Simulation summary

At the TM level, Al<sub>2</sub>Si<sub>2</sub>O<sub>7</sub> in No. 12 shows a volume of the unit cell of 214.9 Å³, a number of formula units Z of 2 and a volume per atom of 9.768 Å³.
At the GGA-PBEsol level, Pb<sub>2</sub>Cd<sub>2</sub>S<sub>3</sub>Te in No. 99 shows a unit-cell volume of 203.8 Å³, a number of formula units Z of 1 and a volume per atom of 25.48 Å³.
At the GGA-PBEsol level, rhombohedral TmOF shows a unit-cell volume (hexagonal axes) of 219.6 Å³, a number of atoms in the cell of 18 and a volume per atom of 12.20 Å³.
According to r²SCAN, RuAsSe in No. 198 has a cell volume (Z = 4) of 215.5 Å³ and a volume per atom of 17.96 Å³.
According to PET-MAD-S 1.6+D3(BJ) (machine-learned potential), brookite titania in No. 61 has a conventional cell volume of 255.0 Å³, a number of atoms in the cell of 24 and a volume per atom of 10.63 Å³.
According to r²SCAN+rVV10, LiAg<sub>2</sub>SbS<sub>4</sub> in No. 31 has a volume of the conventional unit cell of 367.8 Å³ and a number of atoms in the cell of 16.
According to GGA-PBEsol, Ti<sub>4</sub>PtCu<sub>3</sub> in No. 25 has a unit cell volume of 113.9 Å³, a number of atoms in the cell of 8 and a volume per atom of 14.24 Å³.
At the DFT-LDA level, Ir<sub>2</sub>Ag in No. 139 shows a cell volume (Z = 2) of 87.90 Å³.
According to PET-MAD-S 1.6 (machine-learned potential), Ba2CN2BrCl in P1 has a unit cell volume (7 atoms) of 181.3 Å³.
At the BEEF-vdW level, Ti<sub>2</sub>V<sub>2</sub>NiZn in No. 119 shows a cell volume V of 345.8 Å³ and a number of formula units Z of 4.
According to HSE, half-Heusler HfCoSb in F-43m has a unit-cell volume (Z = 4) of 216.8 Å³ and a volume per atom of 18.07 Å³.
At the SevenNet-0 (machine-learned potential) level, Cr<sub>5</sub>Rh in No. 123 shows a unit-cell volume of 74.54 Å³, a number of atoms in the cell of 6 and a volume per atom of 12.42 Å³.
According to r²SCAN, LiAlC in No. 216 has a unit cell volume (Z = 4) of 117.0 Å³.
According to MACE-MPA-0 (machine-learned potential), CSi<sub>3</sub>O<sub>8</sub> in No. 156 has a unit-cell volume of 183.9 Å³ and a number of atoms in the cell of 12.
At the GGA-PBEsol level, TaMoW<sub>4</sub> in No. 12 shows a unit cell volume (Z = 2) of 190.9 Å³ and a volume per atom of 15.91 Å³.
At the PW91 level, B<sub>2</sub>NSb in No. 115 shows a unit cell volume of 49.15 Å³ and a number of atoms in the cell of 4.
According to r²SCAN, Ce<sub>3</sub>Y<sub>2</sub>ThS<sub>6</sub> in No. 12 has a unit cell volume of 553.7 Å³ and a number of formula units Z of 2.
At the r²SCAN level, SmAgB<sub>4</sub>O<sub>8</sub> in No. 18 shows a unit cell volume of 319.5 Å³ and a number of atoms in the cell of 28.
According to r²SCAN, Y<sub>5</sub>Te in No. 123 has a unit cell volume (Z = 1) of 185.8 Å³.
According to SG4, CoAl<sub>2</sub> in No. 123 has a volume of the conventional unit cell (3 atoms) of 43.66 Å³.
At the GGA-PBEsol level, Ag<sub>2</sub>CuSn in No. 11 shows a conventional cell volume of 134.2 Å³, a number of formula units Z of 2 and a volume per atom of 16.78 Å³.
According to HSEsol, Ta<sub>3</sub>Ru<sub>3</sub>Ga<sub>2</sub> in No. 160 has a unit cell volume (hexagonal axes, Z = 3) of 356.3 Å³ and a volume per atom of 14.85 Å³.
According to PET-OMAD-S (machine-learned potential), Si<sub>6</sub>C<sub>5</sub>Ge in No. 8 has a cell volume of 281.0 Å³, a number of atoms in the cell of 24 and a volume per atom of 11.71 Å³.
According to rev-vdW-DF2, roaldite (tetrairon mononitride) has a unit-cell volume of 53.25 Å³ and a number of atoms in the cell of 5.
According to r²SCAN, Cr2MoIr6Zn3 in Cmmm has a volume of the conventional unit cell (Z = 2) of 327.2 Å³.
At the r²SCAN level, Ag<sub>3</sub>Bi<sub>3</sub>NpS<sub>8</sub> in No. 166 shows a unit-cell volume (hexagonal axes) of 1058 Å³ and a number of atoms in the cell of 45.
According to Stillinger-Weber (force field), Zn<sub>2</sub>STe in No. 122 has a conventional cell volume of 386.8 Å³, a number of formula units Z of 4 and a volume per atom of 24.18 Å³.
At the r²SCAN+rVV10 level, NaLu<sub>2</sub>CuSe<sub>4</sub> in No. 10 shows a cell volume of 368.0 Å³ and a number of atoms in the cell of 16.
According to HSE, calcium metaantimonate in No. 136 has a unit cell volume of 222.5 Å³ and a number of formula units Z of 2.
At the SG4 level, Sc<sub>3</sub>RuGa<sub>2</sub>Al<sub>3</sub> in No. 189 shows a volume of the unit cell of 155.9 Å³ and a number of atoms in the cell of 9.
According to GGA-PBEsol, FeSi-type RuGe has a cell volume of 112.6 Å³ and a number of atoms in the cell of 8.
At the GGA-PBEsol level, SrZrAs<sub>2</sub> in No. 194 shows a cell volume V of 192.5 Å³ and a number of atoms in the cell of 8.